Within r2SCAN, GaNi4Ti [#12] is found to have an electric field gradient (EFG) V_zz at titanium nuclei of -1.79 ×10²¹ V/m², an EFG asymmetry parameter η at the Ti site of 0.96, a Ti quadrupolar coupling magnitude of 10.7 MHz, a Ti NQR frequency ν_NQR (highest line) of 2.06 MHz, an electric field gradient (EFG) V_zz at gallium nuclei of -2.61 ×10²¹ V/m² and an EFG asymmetry parameter η at the Ga site of 0.33.
Within r2SCAN, La2HfIn9 [P4/mmm] is found to have an atomic volume of 25.4 Å^3/atom.
Within MACE-MPA-0 (machine-learned potential), Cd2Zn2S3Se [#123] is found to have an atomic volume of 19.6 Å^3/atom.
O on As's site in PtAs2 [Pa-3] (in the growth that favours it most) was studied in r2SCAN with HSE06 band edges (remark: further charges may be stable), where its charge-state +1 formation energy (E_F at the VB maximum) equals 1.02 eV and its charge-state 0 formation energy (E_F at the VB maximum) equals 1.62 eV.
A configurationally random alloy of NixCo1−xAl (x = 0.733) [#221] was studied in r2SCAN, where its mean nearest-neighbor Ni–Al bond distance equals 2.48 Å and its mean nearest-neighbor Co–Al bond distance equals 2.48 Å.
Within r2SCAN, Cr3Ni12Cu [P4/mmm] is found to have an electric field gradient (EFG) V_zz at copper nuclei of 1.05 ×10²¹ V/m², an EFG asymmetry parameter η at the Cu site of 0.00, a Cu quadrupolar coupling magnitude of 5.57 MHz and a Cu NQR frequency ν_NQR (highest line) of 2.79 MHz.
Within r2SCAN, TaRu3Si2 [P4/mmm] is found to have an average Bader volume per Ta atom of 13.6 Å^3, an average Bader volume per Ru atom of 15.9 Å^3 and an average Bader volume per Si atom of 9.6 Å^3.
Ho3PmLi4Te8 [#166] was studied in r2SCAN+rVV10 (remark: 4f levels left out), where its E_above_hull equals 0.0 meV atom⁻¹, its crystallographic density D_x equals 6.15 g/cm^3 and its formation enthalpy with spin-orbit coupling equals -1.505 eV per atom.
SrCrIrO6 [P312] was studied in r2SCAN shifted to the HSE06 gap, where its refractive index at 589 nm (E ⊥ c) equals 3.16 and its n_c(589 nm) equals 2.39.
Sn2AgMgSr [#119] (-1.5% [001] uniaxial strain) was studied in HSE06, where its frequency of the lowest Γ-point optical mode (negative values denote imaginary frequencies) equals 40.42 cm^-1.
SnZn2Cu4GeSe8 [#5] was studied in HSE06, where its angle between the a and c axes of the conventional cell equals 90.01 deg, its shortest Ge nearest-neighbour distance equals 2.404 Å and its longest center-to-vertex distance in the Ge coordination polyhedron equals 2.405 Å.
Within HSE06 + SOC, p-type transport in Ga2InAs3 [#9] is found to have a peak relaxation-time-normalized power factor at 300 K of 7.5 ×10¹⁰ W/(m K² s), a peak relaxation-time-normalized power factor at 600 K of 27 ×10¹⁰ W/(m K² s) and a peak relaxation-time-normalized power factor at 900 K of 52 ×10¹⁰ W/(m K² s).
LaMgCu2Al [I-4m2] was studied in r2SCAN, where its formation enthalpy equals -0.24 eV per atom.
Ni3FeMo6N2 [#4] was studied in r2SCAN, where its atomic volume equals 12.2 Å^3/atom.
Ti5Ge2Sb [#140] was studied in r2SCAN, where its mean interband ε″ (800–2500 nm) equals 28.
Ag2HfF8 [P-3m1] was studied in HSE06, where its calculated smallest valence-to-conduction band separation at the same k-point equals 2.78 eV.
Within r2SCAN+D3(BJ), thortveitite-type yttrium disilicate ((100) in-plane biaxial strain of +1.5%) is found to have a frequency of the lowest Γ-point optical mode (negative values denote imaginary frequencies) of 112.8 cm^-1, an average ε_∞ of 3.049 and a directionally averaged long-wavelength refractive index of 1.746. Measurements on unstrained Y2Si2O7 (phase not stated) find a refractive index of 1.744 (at 589 nm, greatest principal value).
Within HSE06, Sr2MgAs2 [Cmc21] is found to have a calculated band gap of 1.84 eV.
Within r2SCAN, Ga4RhNi3 [#139] is found to have a calculated band gap of 0.00 eV.
Within r2SCAN+rVV10 shifted to the HSE06 gap, YCeK2S4 [#10] is found to have an index of refraction at 589 nm for light polarized perpendicular to the ab-plane of 1.99, a real part of the refractive index for E ∥ b at 589 nm of 2.09 and a refractive index along the a axis at 589 nm of 2.09.
Sr2Br3F13 [#2] was studied in PBE0, where its high-frequency dielectric constant equals 2.06, its frequency of the lowest-lying optic mode at the zone centre equals 35 cm^-1 and its highest Γ-point phonon frequency including LO–TO splitting equals 596 cm^-1.
Al4Zn2La2SiGe [#38] was studied in r2SCAN, where its formation enthalpy equals -0.49 eV per atom.
The (110) surface of CaNiPd6 [Fm-3m] was studied in r2SCAN (remark: perhaps lowered by a distortion), where its γ_surf equals 1.23 J m-2.
The (010) surface plane of IrAgSr2O6 [#2] (O termination above O and O) was studied in r2SCAN, where its outward relaxation of surface O atoms relative to the slab center equals -0.39 Å.
Ba2AtBr3 [#115] was studied in r2SCAN+rVV10, where its Ba–Br nearest-neighbor distance equals 3.34 Å and its Ba–At nearest-neighbor distance equals 3.49 Å.
Within r2SCAN, K3Cm(AsO4)2 [#11] is found to have an E_above_hull of 0.0 meV atom⁻¹, a cohesive energy (E_coh) of 4.66 eV per atom, a crystallographic density D_x of 4.88 g/cm^3, a total magnetization of 0.00 μB per formula unit and a formation enthalpy with spin-orbit coupling of -2.167 eV per atom.
KCuPaTe3 [Cmcm] was studied in HSE06, where its calculated band gap equals 1.76 eV.
Within r2SCAN, In4Zn2Sr3 [#12] is found to have a lightness (L*) of 79, an a* (CIELAB colour) of 1, a b* value of 4 and a C* (CIELAB color) of 4.
Within r2SCAN, ZnScGe2 [#139] is found to have a formation enthalpy of -0.42 eV per atom.
Hf4CP [#109] was studied in r2SCAN+rVV10, where its formation enthalpy equals -0.77 eV per atom.
CaY5Ag4 [P4/mmm] was studied in r2SCAN, where its electric field gradient (EFG) V_zz at calcium nuclei equals -1.24 ×10²¹ V/m², its EFG asymmetry parameter η at the Ca site equals 0.00, its Ca quadrupolar coupling magnitude equals 1.23 MHz and its Ca NQR frequency ν_NQR (highest line) equals 0.263 MHz.
Within r2SCAN+U+rVV10, VTl2BrCl5 [#44] is found to have a net magnetic moment μ of 0.00 μB per atom.